According to r2SCAN+rVV10, monoclinic SnSi2O6 (110) (C2/c, no. 15) has a surface electron affinity (semilocal DFT) of 3.62 eV and a surface semilocal ionization energy of 7.76 eV.